Computed values

According to r2SCAN meta-GGA, a dilute Si dopant in rhombohedral Al7Ag2Y3 (R-3m) (remark: it replaces Al) has a heat of solution ΔH_sol at the solubility limit of 0.35 eV and a solute-induced volume change of -4.9 Å³ per solute atom.
According to r2SCAN meta-GGA, a dilute Si solute in τ-MnAl (P4/mmm) (remark: it replaces Al) has a heat of solution ΔH_sol at the solubility limit of 0.12 eV and a solute-induced volume change of -4.3 Å³ per solute atom.
According to r2SCAN meta-GGA, a dilute Ta solute in YCu2 (Imma) (remark: it replaces Y) has a heat of solution ΔH_sol at the solubility limit of 1.62 eV and a solute-induced volume change of -11.6 Å³ per solute atom.
According to r2SCAN meta-GGA, a dilute Al solute in L12 Cu3Ag (Pm-3m) (remark: it replaces Ag) has a heat of solution ΔH_sol at the solubility limit of -0.21 eV and a solute-induced volume change of -3.3 Å³ per solute atom.
At the r2SCAN meta-GGA level, a dilute Si dopant in cubic Cu4MgY (F-43m) (remark: it replaces Cu) shows a heat of solution ΔH_sol at the solubility limit of 0.53 eV and a solute-induced volume change of 0.1 Å³ per solute atom.
At the r2SCAN meta-GGA level, a dilute Si dopant in monoclinic Sn5Cu6 (remark: it replaces Sn) shows a heat of solution ΔH_sol at the solubility limit of 0.88 eV and a solute-induced volume change of -8.6 Å³ per solute atom.
At the r2SCAN meta-GGA level, dilute B_Ge in orthorhombic platinum digermanide (PtGe2) (Pnnm) shows a heat of solution ΔH_sol at the solubility limit of 1.87 eV and a solute-induced volume change of -3.9 Å³ per solute atom.
According to r2SCAN meta-GGA, a dilute Sb dopant in D024 Pd3Zr (remark: it replaces Zr) has a heat of solution ΔH_sol at the solubility limit of 0.33 eV and a solute-induced volume change of 1.1 Å³ per solute atom.
At the r2SCAN meta-GGA level, a dilute Cu dopant in tetragonal W7Ti (P4/mmm) (remark: it replaces W) shows a heat of solution ΔH_sol at the solubility limit of 1.76 eV and a solute-induced volume change of -2.2 Å³ per solute atom.
According to r2SCAN meta-GGA, a dilute Mo dopant in cubic tantalum carbide (remark: it replaces Ta) has a heat of solution ΔH_sol at the solubility limit of 0.35 eV and a solute-induced volume change of -0.8 Å³ per solute atom.
At the r2SCAN meta-GGA level, a dilute Zn dopant in hexagonal Mn2Ge (P63/mmc) (remark: it replaces Ge) shows a heat of solution ΔH_sol at the solubility limit of -0.12 eV and a solute-induced volume change of -0.1 Å³ per solute atom.
According to r2SCAN meta-GGA, a dilute Ba dopant in orthorhombic SnAg3 (remark: it replaces Ag) has a heat of solution ΔH_sol at the solubility limit of 2.53 eV and a solute-induced volume change of 35.4 Å³ per solute atom.